Simulation summary

Calculations on SrPtIrO$_{6}$ in P312, trigonal (at a temperature of 600 K) with DFT-r2SCAN yield a median speed (heat carriers along the best direction) of 1.9 km/s and a median lifetime (heat carriers along the best direction) of 6.0 ps.
Calculations on cubic perovskite BaMoO3 in Pm-3m with DFT-r2SCAN yield a net magnetic moment of 0.0 μB/atom.